Calculated properties

crystal  symmetry  method  result
Mg3Co4Si4  I-43m  MACE-MPA-0 (machine-learned potential)  unit-cell volume 327.9 Å³; number of formula units Z 2
Ti4Ni2O  Fd-3m  PBE+D3  cell volume V 1399 Å³; number of atoms in the cell 112